ordered Sc0.6In0.4N [I4/mmm]
functional: PET-OMat-S (machine-learned potential)
volume of the conventional unit cell: 243.3 Å³
number of atoms in the cell: 20

In7Te10 [R32]
functional: r2SCAN+rVV10
cell volume (hexagonal axes): 3705 Å³
number of formula units Z: 6

B1 LaS
functional: WC
conventional cell volume (8 atoms): 197.2 Å³
volume per atom: 24.65 Å³

K2CdGeS4 [C2]
functional: r2SCAN+D3(BJ)
conventional cell volume: 418.1 Å³
number of atoms in the cell: 16

Ca3Y2Ti3O12 [Ia-3d]
functional: r2SCAN meta-GGA
unit-cell volume (Z = 8): 2174 Å³

InAl3N4 [P3m1]
functional: DFT (PBEsol)
unit cell volume: 93.16 Å³
number of formula units Z: 1
volume per atom: 11.64 Å³

Ba3Mg2Cu2Sb4 [P-3m1]
functional: HSE06 hybrid DFT
cell volume (11 atoms): 336.8 Å³

HfAu4 [I4/m]
functional: DFT (PBEsol)
unit-cell volume: 173.9 Å³
number of atoms in the cell: 10